DFT results

Compound & Space group & Theory & Result \\
\hline
Co2 Pt2 V1 & I4/mmm & r2SCAN meta-GGA & cell volume 131.3 Å³; number of atoms in the cell 10 \\
Ge1 Ni2 Pd2 Si3 & Pm & PET-OMat-S (machine-learned potential) & cell volume (8 atoms) 111.7 Å³; volume per atom 13.96 Å³ \\
LiCu4Au3 & P4/mmm & r2SCAN meta-GGA & cell volume 111.8 Å³; number of atoms in the cell 8 \\
Al1 Au2 Gd1 & Pnma & PBE+U & cell volume (Z = 4) 327.5 Å³; volume per atom 20.47 Å³ \\
Co2 Fe1 Mn1 Ni8 & P-31m & DFT (PBEsol) & cell volume (Z = 1) 126.9 Å³ \\
Cu2 Ti1 & P6/mmm & EAM (force field) & cell volume (Z = 1) 42.07 Å³ \\
sodium aurate (NaAuO2) & P-3m1 & DFT (PBEsol) & cell volume (Z = 1) 53.93 Å³ \\
PbSnSe2 & P4/nmm & DFT (PBE) & cell volume (Z = 2) 230.4 Å³; volume per atom 28.80 Å³ \\
Li1 Lu1 Se2 & R-3m & r2SCAN meta-GGA & cell volume (hexagonal axes) 266.2 Å³; number of formula units Z 3 \\
Ba3 Cd3 Ga6 Li2 Zn1 & C2 & r2SCAN meta-GGA & cell volume (Z = 2) 726.2 Å³; volume per atom 24.21 Å³ \\
Ge2 Mn1 Pd8 & C2/m & r2SCAN meta-GGA & cell volume (Z = 2) 331.3 Å³; volume per atom 15.06 Å³ \\
1T-vanadium disulfide & - & r2SCAN+D3(BJ) & cell volume (3 atoms) 50.48 Å³ \\
Be1 Pt1 & P2_13 & DFT (PBE) & cell volume 96.00 Å³; number of atoms in the cell 8; volume per atom 12.00 Å³ \\
Br1 C1 Cu1 O1 & Pmn2_1 & rVV10 & cell volume (8 atoms) 160.2 Å³; volume per atom 20.02 Å³ \\
BaCu2S2 & Pnma & r2SCAN meta-GGA & cell volume (20 atoms) 384.6 Å³; volume per atom 19.23 Å³ \\
hambergite (Be2(BO3)(OH)) & - & r2SCAN+D4 & cell volume 517.1 Å³; number of formula units Z 8; volume per atom 8.080 Å³ \\